Simulation summary

compound & space group & system & method & result \\
\hline
K$_{2}$ThNpTe$_{4}$ & P2/m & - & r2SCAN+rVV10 & enthalpy of formation -1.40 eV/atom \\
LaPdIn$_{2}$ & Cmcm & XPS Pd 3d5/2 signal & HSE06 hybrid DFT & binding energy below the Fermi energy 334.24 eV \\
C$_{22}$H$_{14}$O$_{3}$ & P$\bar{1}$ & - & r2SCAN+rVV10 & m$_{e}$* (DOS) 10 mₑ; N$_{C}$ (300 K) 8.3e+20 cm^-3; energy distance from the lowest conduction band to the next 0.02 eV; effective hole mass 11 mₑ; hole DOS mass m$_{dh}$ 11 mₑ; effective density of states in the valence band at 300 K 9e+20 cm^-3 \\
KAsOF$_{4}$ & P2$_{1}$/c & - & r2SCAN meta-GGA & elastic tensor component C$_{46}$ -4.2 GPa \\